crystal & space group & method & result \\
\hline
Ni$_{5}$SbSn & P4/mmm, tetragonal & DFT-r2SCAN & ΔH$_{f}$ -0.09 eV/atom \\
Cl$_{5}$Fr$_{2}$OW & I4mm, tetragonal & r2SCAN+U+rVV10 shifted to the HSE06 gap & direct absorption onset at α = 1 μm⁻¹ 3.11 eV; calculated blueshift of the absorption onset from the bandgap 0.41 eV; direct absorption onset at α = 10 μm⁻¹ 4.24 eV; direct contribution to the absorption coefficient at 589 nm 0.00 per μm; ideal solar cell efficiency for a 0.5 μm thick absorber with direct absorption only 1.8 % \\
Mo$_{6}$O$_{24}$Zn$_{7}$ & P$\bar{1}$, triclinic & r2SCAN+U & average electron effective mass 8.00 m0 \\
Fe$_{3}$GaMn & P2$_{1}$/m, monoclinic & DFT-r2SCAN & rigidity modulus 56.8 GPa; Young's modulus of elasticity 149 GPa; Poisson ratio 0.31; mass density 7.69 g/cm^3; bulk modulus 132 GPa; universal anisotropy index A^U 4.8 \\